* AcInIO6 (space group P312): HSE calculated band gap 0.49 eV
* monoclinic C<sub>9</sub>H<sub>6</sub>BrNO (space group #14): HSE calculated band gap 3.95 eV
* NaCl-type thulium nitride: GW (G0W0 from r²SCAN) (remark: 4f levels left out) calculated band gap 1.11 eV
* orthorhombic CoIr<sub>3</sub> (space group #44), (100)-oriented surface, 6.7 Å thick film: GGA-PBEsol calculated band gap 0.00 eV
* orthorhombic InRh<sub>4</sub>As<sub>3</sub> (space group #44): r²SCAN calculated band gap 0.00 eV
* trigonal V<sub>2</sub>TiBaO<sub>8</sub> (space group #164): HSE calculated band gap 3.76 eV
* orthorhombic PuCdBa<sub>2</sub>S<sub>5</sub> (space group #36): HSE calculated band gap 1.52 eV
* orthorhombic GaAu<sub>2</sub>Mg<sub>2</sub> (space group #71): WC calculated band gap 0.00 eV